Simulation summary

We ran HSE06+D3 on stibnite Sb2S3 (Pnma) (+1% uniaxial strain along [001]) and found that its lowest optical phonon at the zone centre (negative if imaginary) is 18.54 cm⁻¹. When NbIrCo4 (F-43m, no. 216) is calculated with PET-OMat-S (machine-learned potential), the lowest optical phonon at the zone centre (negative if imaginary) is 95.66 cm⁻¹. When Na2HgBr2I2 (P1) is calculated with HSE06, the lowest optical phonon at the zone centre (negative if imaginary) is 26.87 cm⁻¹. When NiSnF6 (R-3, no. 148) is calculated with vdW-DF-C09 (remark: doubtful: it relaxed to a cell whose proportions differ from the given one's by over 8%), the lowest optical phonon at the zone centre (negative if imaginary) is 138.9 cm⁻¹. When Mg2ScPd2 (C2/m, no. 12) (+1.6% [001] uniaxial strain, lateral dimensions fixed) is calculated with r²SCAN, the lowest optical phonon at the zone centre (negative if imaginary) is 81.15 cm⁻¹. When YGa (Cmcm, no. 63) is calculated with GGA-PBEsol, the lowest optical phonon at the zone centre (negative if imaginary) is 98.00 cm⁻¹, the electron-phonon coupling constant λ is 0.424 and the electrons' mean free path at 300 K is 3.382 nm. We ran PET-OMat-S (machine-learned potential) on Hf3S (R-3c) (on the lattice of Ti3S) and found that its lowest optical phonon at the zone centre (negative if imaginary) is 68.04 cm⁻¹. When Pt7Ni (Fm-3m, no. 225) (ε_biax = -1% in the (001) plane) is calculated with MEAM (force field), the lowest optical phonon at the zone centre (negative if imaginary) is 80.29 cm⁻¹. When Ba2LaTaO6 (R-3, no. 148) is calculated with r²SCAN+D3(BJ), the lowest optical phonon at the zone centre (negative if imaginary) is 32.15 cm⁻¹, the mean electronic relative permittivity is 4.319, the long-wavelength refractive index (mean over directions) is 2.078 and the birefringence (extraordinary less ordinary index) is -0.027. We ran r²SCAN on Mn3Pt2 (P4/mmm, no. 123) (remark: not the ground state; doubtful) and found that its lowest optical phonon at the zone centre (negative if imaginary) is 51.64 cm⁻¹. When TaRu5Si4 (P4/mmm, no. 123) (at 8 GPa) is calculated with PET-MAD-S 1.6 (machine-learned potential), the lowest optical phonon at the zone centre (negative if imaginary) is 62.59 cm⁻¹. We ran MACE-MPA-0 (machine-learned potential) on LaGa2Sb (P4/mmm, no. 123) and found that its lowest optical phonon at the zone centre (negative if imaginary) is -28.05 cm⁻¹. When ZrPtAl (P-62m, no. 189) is calculated with SOGGA, the lowest optical phonon at the zone centre (negative if imaginary) is 101.5 cm⁻¹. We ran r²SCAN on Ca2Sn3O8 (C2/m, no. 12) (-1% [010] uniaxial strain) and found that its lowest optical phonon at the zone centre (negative if imaginary) is 120.7 cm⁻¹, its mean electronic relative permittivity is 3.435 and its long-wavelength refractive index (mean over directions) is 1.853. We ran PET-MAD-S 1.6 (machine-learned potential) on Nb5Al (Cmmm, no. 65) and found that its lowest optical phonon at the zone centre (negative if imaginary) is 96.12 cm⁻¹. We ran GGA-PBEsol on Ba2Lu2Ag2SeS5 (Cm, no. 8) and found that its lowest optical phonon at the zone centre (negative if imaginary) is 17.17 cm⁻¹. We ran PET-OMat-S (machine-learned potential) on In2BiSe (R-3m, no. 166) (with the lattice vectors of In2BiTe) and found that its lowest optical phonon at the zone centre (negative if imaginary) is 41.30 cm⁻¹. We ran r²SCAN on RbCsSc2Se4 (P-6m2, no. 187) (with the lattice vectors of RbCsSc2S4) and found that its lowest optical phonon at the zone centre (negative if imaginary) is 53.80 cm⁻¹, its mean electronic relative permittivity is 6.256, its long-wavelength refractive index (mean over directions) is 2.501 and its birefringence (extraordinary less ordinary index) is -0.304. We ran GGA-PBEsol on BaV2PdO8 (P-3, no. 147) (ε_biax = -2% in the (11-20) plane) and found that its lowest optical phonon at the zone centre (negative if imaginary) is 77.09 cm⁻¹, its mean electronic relative permittivity is 5.806 and its long-wavelength refractive index (mean over directions) is 2.409. We ran r²SCAN on Cu3BiTe4 (I4/mmm, no. 139) and found that its lowest optical phonon at the zone centre (negative if imaginary) is -38.44 cm⁻¹. When Ag4SiGeS6 (Cm, no. 8) is calculated with PET-OMat-S (machine-learned potential), the lowest optical phonon at the zone centre (negative if imaginary) is 28.56 cm⁻¹. When In3BP4 (R3m) is calculated with GGA-PBEsol, the lowest optical phonon at the zone centre (negative if imaginary) is 42.15 cm⁻¹. When Ni5Cu4 (I4/mmm) is calculated with MACE-MPA-0 (machine-learned potential), the lowest optical phonon at the zone centre (negative if imaginary) is 147.1 cm⁻¹. When Ca4N2Se (Cmcm, no. 63) is calculated with PET-OMat-S (machine-learned potential), the lowest optical phonon at the zone centre (negative if imaginary) is 67.76 cm⁻¹, the mean lattice thermal conductivity at 300 K is 2.357 W/(m K) and the mean lattice thermal conductivity at 300 K with a single isotope of each element is 2.377 W/(m K).